## C16H12K2O6 in P21/c
r2SCAN+rVV10 results
b-axis electron effective mass: 3.5 mₑ
electron effective mass along c: 5.5 mₑ

## Cs4AuBr2Cl in P2/m
r2SCAN+rVV10 results
effective mass of electrons in the [101] direction: 0.48 mₑ
b-axis electron effective mass: 0.55 mₑ
effective mass of electrons in the [10−1] direction: 3.1 mₑ

## monoclinic samarium phosphate
r2SCAN meta-GGA results
m_n* at 8° to the bc-plane normal: 0.71 mₑ
effective mass of electrons at an angle of 8° to the crystallographic c axis: 2.7 mₑ
b-axis electron effective mass: 3.2 mₑ

## orthorhombic calcium indium aluminum sulfide CaInAlS4 in Cmcm
r2SCAN meta-GGA results
electron effective mass along c: 0.19 mₑ
b-axis electron effective mass: 0.45 mₑ
m_e* along a: 0.52 mₑ

## monoclinic C15H16BrNO4 in P21
r2SCAN+rVV10 results
electron effective mass at 3° from the a axis: 1.8 mₑ
b-axis electron effective mass: 3.9 mₑ
m_e* (3° from c*): 6.9 mₑ

## orthorhombic cobalt phosphosulfide in Pmn21
r2SCAN meta-GGA results
electron effective mass along c: 0.75 mₑ
b-axis electron effective mass: 0.77 mₑ
m_e* along a: 0.96 mₑ

## monoclinic cesium rubidium indium chloride Cs2RbInCl4 in P2/m
r2SCAN+rVV10 results
b-axis electron effective mass: 0.48 mₑ
effective mass of electrons at an angle of 4° to [101]: 0.58 mₑ
effective mass of electrons at an angle of 4° to [10−1]: 2.8 mₑ

## monoclinic C6H10Cl4N2Pt in P21/c
r2SCAN+rVV10 results
b-axis electron effective mass: 13 mₑ
effective mass of electrons at an angle of 17° to [10−1]: 31 mₑ

## monoclinic NiS3SbTl in P21/m
r2SCAN+rVV10 results
b-axis electron effective mass: 0.45 mₑ
effective mass of electrons at an angle of 16° to [101]: 7.6 mₑ
effective mass of electrons at an angle of 15° to [10−1]: 27 mₑ

## KTbO2 in R-3m
r2SCAN meta-GGA results
electron effective mass in the ab plane: 0.68 mₑ
electron effective mass along c: 0.67 mₑ

## monoclinic Br8NOs2 in C2/m
r2SCAN+rVV10 results
effective mass of electrons at an angle of 9° to the crystallographic c axis: 2.4 mₑ
b-axis electron effective mass: 3.0 mₑ
m_n* at 9° to the bc-plane normal: 19 mₑ

## rhombohedral sodium protactinium plutonium telluride Na3PaPu3Te8 in R-3m
r2SCAN+rVV10 results
electron effective mass in the ab plane: 21 mₑ